Simulation summary

| formula | symmetry | case | functional | density of states within about 0.2 eV of the Fermi energy [states/eV per atom] | E_strain [meV/atom] | uniaxial stress (tension positive) [GPa] |
|---|---|---|---|---|---|---|
| Ta6PdPt | Pm-3 | -1.6% uniaxial strain along [111] | PBEsol | 1.034 | 2.870 | -3.369 |